At the r²SCAN level, ZrTcSb [I4/mmm] shows a ρ of 8.39 g/cm^3, an energy relative to competing phases of -6 meV per atom, a cohesive energy (E_coh) of 5.38 eV/atom and an electronic DOS g(EF) of 0.68 per eV per atom.

According to optB88-vdW, orthorhombic SbICl₂ [Immm, orthorhombic] has a ρ of 3.95 g/cm^3.